{"compound": "PdCoO2(01-12) (R-3m) on a CdCN2(11-20) (R-3m) substrate", "method": "r2SCAN+rVV10", "remark": "this method failed a lab check: work of separation", "work of separation [J/m²]": 0.942}
{"compound": "P6/mmm BaAg5(11-21) on F-43m BeS(110)", "method": "r2SCAN+rVV10", "remark": "this method failed a lab check: work of separation", "work of separation [J/m²]": 0.57}
{"compound": "R-3m Sb(0001) on F-43m CdSe(111)A", "method": "r2SCAN+rVV10", "remark": "this method failed a lab check: work of separation", "work of separation [J/m²]": 0.430}
{"compound": "C2/m HgCdO2(010) on P42/mnm TiO2(110), fit 2", "method": "r2SCAN+rVV10", "work of separation [J/m²]": 0.993, "shortest distance across [Å]": 1.86, "interface dipole [eV]": -1.60}
{"compound": "CsAu(110) (Pm-3m) on a BaSnO3(110) (Pm-3m) substrate", "method": "r2SCAN+rVV10", "work of separation [J/m²]": 1.10, "shortest distance across [Å]": 2.88, "interface dipole [eV]": -2.07}
{"compound": "Bi2Ru2O7(110) (Fd-3m) on a GeO2(100) (P4_2/mnm) substrate", "method": "r2SCAN+rVV10", "remark": "this method failed a lab check: work of separation", "work of separation [J/m²]": 1.04}
{"compound": "SnTe(100) (Fm-3m) on a GeSb2Te4(0001) (R-3m) substrate, lattice match 2", "method": "r2SCAN+rVV10", "work of separation [J/m²]": 0.361, "shortest distance across [Å]": 3.35, "interface dipole [eV]": -0.141}
{"compound": "Fm-3m Al(111) on P21/m V2O5(001)", "method": "r2SCAN+rVV10", "remark": "this method failed a lab check: work of separation", "work of separation [J/m²]": 2.61}